DFT (PBEsol) run on Sc₂GeTe (space group P-3m1, trigonal) finished: cell volume V = 363.6 Å³, number of atoms in the cell = 16
DFT-LDA run on Al2PSb (space group P3m1) finished: cell volume V = 95.77 Å³, number of formula units Z = 1